r²SCAN+rVV10 run on Rb6S5F2 [No. 1] finished: theoretical density = 3.22 g/cm^3, cohesive energy of the solid = 3.29 eV atom⁻¹
HSE06 run on BiZn24Ga23O24N24 [No. 8] finished: calculated energy band gap = 2.11 eV
r²SCAN run on CaMg8 [No. 139] finished: L* value = 94, color coordinate a* = 0.00, b* = 1, chroma (C*ab) = 1
r²SCAN+U+rVV10 shifted to the HSE06 gap run on MnSnGe2Br8 [No. 2] finished: refractive index at 589 nm in a direction 47° from the a axis = 2.41, RI at 589 nm (32° from the c axis) = 2.43, 589 nm refractive index along an indicatrix axis inclined at 35° to b = 2.49
r²SCAN run on amorphous LaAlO3, Ti on La's site, mean over sites, Fermi level at the valence band's top, against ω-Ti and double hcp La (remark: the same calculation in HSE06 failed its lab check; a learned potential made the glass) finished: formation energy E^f[X^q] at q = +1 = -0.86 eV, formation energy E^f[X^q] at q = 0 = 2.19 eV, formation energy E^f[X^q] at q = -1 = 6.10 eV
r²SCAN with HSE06 band edges run on pseudocubic Si3P4 [No. 215], P-site Ge, in the growth that favours it most finished: defect formation energy ΔHD,q (q = +3, EF = EV) = 1.51 eV, defect formation energy ΔHD,q (q = +2, EF = EV) = 0.89 eV, defect formation energy ΔHD,q (q = +1, EF = EV) = 0.52 eV, defect formation energy ΔHD,q (q = 0, EF = EV) = 1.04 eV, defect formation energy ΔHD,q (q = -1, EF = EV) = 2.11 eV
r²SCAN+rVV10 run on emplectite (BiCuS2) finished: zz component of the Bi electric-field-gradient tensor in its principal axis system = -36.3 ×10²¹ V/m², ηQ(Bi) = 0.27, size of the Bi NMR quadrupolar coupling CQ = 371 MHz, highest Bi NQR frequency = 61.4 MHz, zz component of the Cu electric-field-gradient tensor in its principal axis system = -0.23 ×10²¹ V/m², ηQ(Cu) = 0.33
r²SCAN run on SrAgP [No. 194], phosphorus 2p core state, reference: CoP, in space group 62 finished: core-electron binding energy (CEBE) measured from the VB top = 128.31 eV, BE shift = -1.19 eV, initial-state term of the binding energy shift ΔEB = -1.49 eV, final-state contribution to the core-level shift = 0.29 eV
LDA run on CaMg3Se4 [Pm-3m] finished: cell volume per atom = 21.3 Å³ per atom
r²SCAN run on LaNi2Ga [No. 166] finished: hyperbolic bandwidth = 0.00 eV, mean interband ε″ (800–2500 nm) = 25
r²SCAN shifted to the HSE06 gap run on La3As5O12 [No. 217] finished: photon energy at which the direct absorption coefficient reaches 10 μm⁻¹ = 4.61 eV, direct contribution to the absorption coefficient at 589 nm = 0.00 per μm, ideal solar cell efficiency for a 0.5 μm thick absorber with direct absorption only = 0.0 %
r²SCAN run on La5Al3 [I4/mcm], neutral Al vacancy, site 8h at 0.16 0.66 0, Al-rich finished: formation energy E_f = 1.59 eV
r²SCAN run on Ti2Ta5 [I4/mmm], (100) surface, 6.5 Å film finished: calculated energy band gap = 0.00 eV
r²SCAN+rVV10 run on silicon(IV) selenide (SiSe2) [No. 122] finished: energy offset between the first and second valence bands = 0.32 eV
r²SCAN run on HfMo7 [No. 229] finished: zz component of the Hf electric-field-gradient tensor in its principal axis system = 0.00 ×10²¹ V/m²
r²SCAN+rVV10 run on TiAl(101)/TaN-terminated Ta2N(11−21) (ε-Fe2N structure) stack (remark: this method failed its lab check) finished: interfacial cleavage energy = 3.71 J m⁻², effective work of adhesion min(W_sep, 2γ_metal) = 3.71 J m⁻², angle of contact = 36 deg